Calculated properties

hybrid DFT (HSE06) predicts that PtP2O6(001) surface [Pmna, orthorhombic] (outermost layer a half-occupied layer of O, subsurface 2 O and PtP2, from the bulk band edges) has a surface ionization potential (IP) of 8.70 eV.
DFT (r2SCAN) predicts that the (001) surface plane of wollastonite-1A (calcium metasilicate) (outermost layer O, subsurface Ca and SiO, from the bulk band edges) has a surface ionization potential (IP) of 6.52 eV.
r²SCAN+rVV10 gives ScBiS3(001) surface [Pnma, orthorhombic] a surface ionization potential (IP) of 6.08 eV.
hybrid DFT (HSE06) predicts that K2FeSO4F3(010) surface [Pbcn, orthorhombic] (outermost layer 2 O, subsurface S, 2 O, 2 K, F and 2 F, from the bulk band edges) has a surface ionization potential (IP) of 8.85 eV.
DFT (r2SCAN) predicts that rhabdophane-type lanthanum orthophosphate(10-10) surface (outermost layer 2 O, subsurface LaP, from the bulk band edges) has a surface ionization potential (IP) of 7.54 eV.
DFT (LDA) gives BiAgSrSe3(010) surface [P21/m, monoclinic] (8.4 Å thin film) a surface ionization potential (IP) of 5.38 eV.
DFT (r2SCAN) predicts that GaCdAsS(11-20) surface [R3m, rhombohedral] has a surface ionization potential (IP) of 5.60 eV.
DFT (r2SCAN) gives the (0001) surface of Ba3Ta2O8 [R-3m] (ending in Ba over 3 O, from the bulk band edges) a surface ionization potential (IP) of 4.76 eV.